Computed values

amorphous Sn0.39Zn0.35Mg0.26Ox by r2SCAN meta-GGA (remark: a learned potential made the glass) => static dielectric constant 13.242
amorphous silicon boron oxynitride (Si0.58B0.42O1.347N0.296) by r2SCAN meta-GGA (remark: a learned potential made the glass) => static dielectric constant 4.29
amorphous Si0.76Zr0.15Al0.09Ox by r2SCAN meta-GGA (remark: a learned potential made the glass) => static dielectric constant 5.108
amorphous indium tin zinc oxide (Sn/(In+Sn+Zn) = 0.35, Zn/(In+Sn+Zn) = 0.27) by r2SCAN meta-GGA (remark: a learned potential made the glass) => static dielectric constant 14.933
amorphous indium gallium tin oxide (Ga/(In+Ga+Sn) = 0.24, Sn/(In+Ga+Sn) = 0.19) by r2SCAN meta-GGA (remark: a learned potential made the glass) => static dielectric constant 15.219
amorphous tin zinc indium oxide (Zn/(Sn+Zn+In) = 0.39, In/(Sn+Zn+In) = 0.08) by r2SCAN meta-GGA (remark: a learned potential made the glass) => static dielectric constant 14.688
amorphous Ti92Nb8 oxide by r2SCAN meta-GGA (remark: a learned potential made the glass) => static dielectric constant 30.732
amorphous B36Si33Al31 oxynitride with 36% N by r2SCAN meta-GGA (remark: a learned potential made the glass) => static dielectric constant 6.477
amorphous Ta0.72Hf0.19Al0.09Ox by r2SCAN meta-GGA (remark: a learned potential made the glass) => static dielectric constant 17.394
amorphous Sn0.7Ga0.3Ox by r2SCAN meta-GGA (remark: a learned potential made the glass) => static dielectric constant 14.167
amorphous Zn0.62Hf0.28Al0.1Ox by r2SCAN meta-GGA (remark: a learned potential made the glass) => static dielectric constant 14.062
amorphous Se0.76S0.14Ge0.1 by r2SCAN meta-GGA (remark: a learned potential made the glass) => static dielectric constant 7.447
amorphous Hf0.57Si0.24Zr0.13Al0.06Ox by r2SCAN meta-GGA (remark: a learned potential made the glass) => static dielectric constant 13.837
amorphous Si0.59Y0.3Sr0.11Ox by r2SCAN meta-GGA (remark: a learned potential made the glass) => static dielectric constant 9.315
amorphous indium-silicon-tellurium (17 at.% In, 29 at.% Si and 54 at.% Te) by r2SCAN meta-GGA (remark: a learned potential made the glass) => static dielectric constant 18.350
amorphous Hf0.69La0.22Sc0.09Ox by r2SCAN meta-GGA (remark: a learned potential made the glass) => static dielectric constant 22.913